Simulation summary

Q: What does r2SCAN+rVV10 shifted to the HSE06 gap give for La₂AgGaTe₅ (Cmc2₁)?
A: The calculated absorption onset energy minus bandgap is 0.22 eV, the direct absorption edge (α = 10 μm⁻¹) is 1.88 eV, the direct-transition absorption coefficient α(589 nm) is 16 per μm and the ideal solar cell efficiency for a 0.5 μm thick absorber with direct absorption only is 24.5 %.

Q: What does r2SCAN+rVV10 shifted to the HSE06 gap give for BaAg₂SiTe₂S₂ (C2)?
A: The calculated absorption onset energy minus bandgap is 1.24 eV, the direct absorption edge (α = 10 μm⁻¹) is 2.99 eV, the direct-transition absorption coefficient α(589 nm) is 0.45 per μm and the ideal solar cell efficiency for a 0.5 μm thick absorber with direct absorption only is 10.6 %.

Task: estimate the r2SCAN+rVV10 shifted to the HSE06 gap result for Tl₃OF (P2₁/m).
Answer: calculated absorption onset energy minus bandgap 0.37 eV, direct absorption edge (α = 10 μm⁻¹) 2.00 eV, direct-transition absorption coefficient α(589 nm) 13 per μm and ideal solar cell efficiency for a 0.5 μm thick absorber with direct absorption only 21.9 %

Q: What does r2SCAN+rVV10 shifted to the HSE06 gap give for Fr₄VS₄ (P4₂/nmc)?
A: The calculated absorption onset energy minus bandgap is 0.18 eV, the direct absorption edge (α = 10 μm⁻¹) is 2.07 eV, the direct-transition absorption coefficient α(589 nm) is 12 per μm and the ideal solar cell efficiency for a 0.5 μm thick absorber with direct absorption only is 10.3 %.

Q: What does r2SCAN+U shifted to the HSE06 gap give for CaCrAs2O7 (P21/c)?
A: The calculated absorption onset energy minus bandgap is 0.63 eV, the direct absorption edge (α = 10 μm⁻¹) is 6.35 eV, the direct-transition absorption coefficient α(589 nm) is 0.00 per μm and the ideal solar cell efficiency for a 0.5 μm thick absorber with direct absorption only is 2.4 %.

Q: What does r2SCAN shifted to the HSE06 gap give for Cu₂MgSe₂ (R3̄m)?
A: The calculated absorption onset energy minus bandgap is 0.04 eV, the direct absorption edge (α = 10 μm⁻¹) is 2.83 eV, the direct-transition absorption coefficient α(589 nm) is 5.2 per μm and the ideal solar cell efficiency for a 0.5 μm thick absorber with direct absorption only is 31.0 %.

Q: What does r2SCAN+rVV10 shifted to the HSE06 gap give for Li₂YScTe₄ (P2/m)?
A: The calculated absorption onset energy minus bandgap is 0.80 eV, the direct absorption edge (α = 10 μm⁻¹) is 2.38 eV, the direct-transition absorption coefficient α(589 nm) is 0.49 per μm and the ideal solar cell efficiency for a 0.5 μm thick absorber with direct absorption only is 14.5 %.

Task: estimate the r2SCAN+U shifted to the HSE06 gap result for Sr3Co2TaO9 (C2).
Answer: calculated absorption onset energy minus bandgap 0.03 eV, direct absorption edge (α = 10 μm⁻¹) 1.42 eV, direct-transition absorption coefficient α(589 nm) 22 per μm and ideal solar cell efficiency for a 0.5 μm thick absorber with direct absorption only 31.8 %

Task: estimate the r2SCAN+rVV10 shifted to the HSE06 gap result for BaSnS₃ (Cmcm).
Answer: calculated absorption onset energy minus bandgap 0.40 eV, direct absorption edge (α = 10 μm⁻¹) 2.50 eV, direct-transition absorption coefficient α(589 nm) 3.6 per μm and ideal solar cell efficiency for a 0.5 μm thick absorber with direct absorption only 20.9 %

Task: estimate the r2SCAN+rVV10 shifted to the HSE06 gap result for C₁₅H₁₂BrNO₂S (P1̄).
Answer: calculated absorption onset energy minus bandgap 0.01 eV, direct absorption edge (α = 10 μm⁻¹) 2.97 eV, direct-transition absorption coefficient α(589 nm) 0.00 per μm and ideal solar cell efficiency for a 0.5 μm thick absorber with direct absorption only 4.8 %

Q: What does r2SCAN shifted to the HSE06 gap give for CuScSe2 (P3m1)?
A: The calculated absorption onset energy minus bandgap is 0.69 eV, the direct absorption edge (α = 10 μm⁻¹) is 2.40 eV, the direct-transition absorption coefficient α(589 nm) is 0.00 per μm and the ideal solar cell efficiency for a 0.5 μm thick absorber with direct absorption only is 11.0 %.

Task: estimate the r2SCAN shifted to the HSE06 gap result for AgRhF₆ (P1̄).
Answer: calculated absorption onset energy minus bandgap 0.04 eV, direct absorption edge (α = 10 μm⁻¹) 1.60 eV, direct-transition absorption coefficient α(589 nm) 84 per μm and ideal solar cell efficiency for a 0.5 μm thick absorber with direct absorption only 29.7 %

Task: estimate the r2SCAN+rVV10 shifted to the HSE06 gap result for C₁₀H₁₀BiBr₅N₂ (P1̄).
Answer: calculated absorption onset energy minus bandgap 0.35 eV, direct absorption edge (α = 10 μm⁻¹) 4.38 eV, direct-transition absorption coefficient α(589 nm) 0.00 per μm and ideal solar cell efficiency for a 0.5 μm thick absorber with direct absorption only 10.1 %

Q: What does r2SCAN shifted to the HSE06 gap give for SrNdH₅ (I4₁md) (remark: 4f levels left out)?
A: The calculated absorption onset energy minus bandgap is 1.69 eV, the direct absorption edge (α = 10 μm⁻¹) is 3.29 eV, the direct-transition absorption coefficient α(589 nm) is 0.0053 per μm and the ideal solar cell efficiency for a 0.5 μm thick absorber with direct absorption only is 1.5 %.

Q: What does r2SCAN+rVV10 shifted to the HSE06 gap give for Tl₂CdSiS₄ (I4̄2m)?
A: The calculated absorption onset energy minus bandgap is 0.87 eV, the direct absorption edge (α = 10 μm⁻¹) is 2.79 eV, the direct-transition absorption coefficient α(589 nm) is 0.049 per μm and the ideal solar cell efficiency for a 0.5 μm thick absorber with direct absorption only is 8.8 %.

Q: What does r2SCAN+U shifted to the HSE06 gap give for BiMnO₄ (I4₁/a)?
A: The calculated absorption onset energy minus bandgap is 0.07 eV, the direct absorption edge (α = 10 μm⁻¹) is 2.28 eV, the direct-transition absorption coefficient α(589 nm) is 0.00 per μm and the ideal solar cell efficiency for a 0.5 μm thick absorber with direct absorption only is 17.8 %.

Task: estimate the r2SCAN+rVV10 shifted to the HSE06 gap result for C₁₂H₈BrF₃N₂O₃ (P1̄).
Answer: calculated absorption onset energy minus bandgap 0.03 eV, direct absorption edge (α = 10 μm⁻¹) 3.06 eV, direct-transition absorption coefficient α(589 nm) 0.00 per μm and ideal solar cell efficiency for a 0.5 μm thick absorber with direct absorption only 3.3 %

Task: estimate the r2SCAN+rVV10 shifted to the HSE06 gap result for TaS2Br (Cmcm).
Answer: calculated absorption onset energy minus bandgap 0.01 eV, direct absorption edge (α = 10 μm⁻¹) 2.63 eV, direct-transition absorption coefficient α(589 nm) 9.2 per μm and ideal solar cell efficiency for a 0.5 μm thick absorber with direct absorption only 32.4 %

Task: estimate the r2SCAN+U shifted to the HSE06 gap result for MgMnGeO₄ (Imma).
Answer: calculated absorption onset energy minus bandgap 1.86 eV, direct absorption edge (α = 10 μm⁻¹) 5.31 eV, direct-transition absorption coefficient α(589 nm) 0.15 per μm and ideal solar cell efficiency for a 0.5 μm thick absorber with direct absorption only 5.4 %

Q: What does r2SCAN+rVV10 shifted to the HSE06 gap give for In2SiTe (I-42d)?
A: The calculated absorption onset energy minus bandgap is 0.09 eV, the direct absorption edge (α = 10 μm⁻¹) is 2.09 eV, the direct-transition absorption coefficient α(589 nm) is 11 per μm and the ideal solar cell efficiency for a 0.5 μm thick absorber with direct absorption only is 29.6 %.

Task: estimate the r2SCAN shifted to the HSE06 gap result for Cs₆PoO₆ (R3̄).
Answer: calculated absorption onset energy minus bandgap 0.45 eV, direct absorption edge (α = 10 μm⁻¹) 3.32 eV, direct-transition absorption coefficient α(589 nm) 0.00 per μm and ideal solar cell efficiency for a 0.5 μm thick absorber with direct absorption only 3.4 %

Task: estimate the r2SCAN+rVV10 shifted to the HSE06 gap result for GaAlSe₃ (Cc).
Answer: calculated absorption onset energy minus bandgap 0.16 eV, direct absorption edge (α = 10 μm⁻¹) 3.28 eV, direct-transition absorption coefficient α(589 nm) 0.00 per μm and ideal solar cell efficiency for a 0.5 μm thick absorber with direct absorption only 9.6 %

Task: estimate the r2SCAN+U+rVV10 shifted to the HSE06 gap result for Cs₂CdCrBr₆ (I4/mmm).
Answer: calculated absorption onset energy minus bandgap 0.26 eV, direct absorption edge (α = 10 μm⁻¹) 2.43 eV and ideal solar cell efficiency for a 0.5 μm thick absorber with direct absorption only 18.3 %

Task: estimate the r2SCAN shifted to the HSE06 gap result for Li₇CmO₆ (P1).
Answer: calculated absorption onset energy minus bandgap 0.12 eV, direct absorption edge (α = 10 μm⁻¹) 1.57 eV, direct-transition absorption coefficient α(589 nm) 1.7 per μm and ideal solar cell efficiency for a 0.5 μm thick absorber with direct absorption only 27.2 %

Q: What does r2SCAN+rVV10 shifted to the HSE06 gap give for C₁₂H₁₁N₃OS (P1̄)?
A: The calculated absorption onset energy minus bandgap is 0.21 eV, the direct absorption edge (α = 10 μm⁻¹) is 3.14 eV, the direct-transition absorption coefficient α(589 nm) is 0.00 per μm and the ideal solar cell efficiency for a 0.5 μm thick absorber with direct absorption only is 4.6 %.

Task: estimate the r2SCAN shifted to the HSE06 gap result for Sr3AlN3 (P63/m).
Answer: calculated absorption onset energy minus bandgap 0.40 eV, direct absorption edge (α = 10 μm⁻¹) 2.64 eV, direct-transition absorption coefficient α(589 nm) 5.6 per μm and ideal solar cell efficiency for a 0.5 μm thick absorber with direct absorption only 20.1 %

Task: estimate the r2SCAN+rVV10 shifted to the HSE06 gap result for Cu₂HgI₃Cl (Cm).
Answer: calculated absorption onset energy minus bandgap 0.03 eV, direct absorption edge (α = 10 μm⁻¹) 2.26 eV, direct-transition absorption coefficient α(589 nm) 7.9 per μm and ideal solar cell efficiency for a 0.5 μm thick absorber with direct absorption only 31.2 %

Q: What does r2SCAN shifted to the HSE06 gap + spin-orbit coupling give for W₃Te₄Se₂ (P3m1)?
A: The calculated absorption onset energy minus bandgap is 0.74 eV, the direct absorption edge (α = 10 μm⁻¹) is 1.64 eV, the direct-transition absorption coefficient α(589 nm) is 22 per μm and the ideal solar cell efficiency for a 0.5 μm thick absorber with direct absorption only is 7.6 %.

Q: What does r2SCAN+rVV10 shifted to the HSE06 gap give for Rb₂MnSeS₂ (C2/m)?
A: The calculated absorption onset energy minus bandgap is 0.09 eV and the direct absorption edge (α = 10 μm⁻¹) is 1.17 eV.

Q: What does r2SCAN+U shifted to the HSE06 gap give for Li₂MoO₃ (C2/m)?
A: The calculated absorption onset energy minus bandgap is 0.47 eV, the direct absorption edge (α = 10 μm⁻¹) is 3.74 eV, the direct-transition absorption coefficient α(589 nm) is 2.8 per μm and the ideal solar cell efficiency for a 0.5 μm thick absorber with direct absorption only is 14.7 %.

Task: estimate the r2SCAN+rVV10 shifted to the HSE06 gap result for K₂PbThS₄ (P2/m).
Answer: calculated absorption onset energy minus bandgap 1.00 eV, direct absorption edge (α = 10 μm⁻¹) 3.72 eV, direct-transition absorption coefficient α(589 nm) 0.00 per μm and ideal solar cell efficiency for a 0.5 μm thick absorber with direct absorption only 1.6 %

Task: estimate the r2SCAN+rVV10 shifted to the HSE06 gap result for W2MoTe6 (P3m1).
Answer: calculated absorption onset energy minus bandgap 0.16 eV, direct absorption edge (α = 10 μm⁻¹) 1.58 eV, direct-transition absorption coefficient α(589 nm) 26 per μm and ideal solar cell efficiency for a 0.5 μm thick absorber with direct absorption only 29.2 %